Compound, Symmetry, System, Theory, Result
CoCu2In, P4/mmm, on the lattice of PdCu2In, DFT-LDA, net moment 0.03 μB/atom
Y2Co3Ru3B4, P2/m, -, r²SCAN, resistivity times mean free path along worst axis 23.8 ×10⁻¹⁶ Ω m²; spin polarisation of current 4 %